{"compound": "WC-type ZrSe", "space_group": "P-6m2, hexagonal", "method": "HSE06", "DOS within ~0.2 eV of EF [states/eV per atom]": 0.068}
{"compound": "titanium niobium boride Ti2NbB4", "space_group": "Imm2, orthorhombic", "method": "r2SCAN", "shear modulus μ [GPa]": 224, "E-modulus [GPa]": 519}
{"compound": "Ti3O3N2", "space_group": "Cmcm", "system": "interstitial Ti", "method": "r2SCAN with HSE06 band edges", "remark": "further charges may be stable", "ZPL for capture of a valence-band hole (initial charge state +3) [eV]": 1.85, "Franck–Condon shift for hole capture at charge +3 [eV]": 0.65, "average phonon energy for hole capture in charge state +3 [meV]": 66, "HR factor S, lower limit (h⁺ capture, charge state +3)": 9.8, "emission maximum assuming radiative hole capture by a center of charge +3 [eV]": 1.20}
{"compound": "Co2MgAsP", "space_group": "I4mm, tetragonal", "method": "MACE-MPA-0 (machine-learned potential)", "elastic tensor component C44 [GPa]": 13.25, "Voigt-Reuss-Hill Poisson ratio ν_VRH": 0.402, "longitudinal acoustic velocity (polycrystalline average) [km s⁻¹]": 5.125, "polycrystalline transverse sound velocity [km s⁻¹]": 2.074, "Debye temperature (elastic) [K]": 290.6}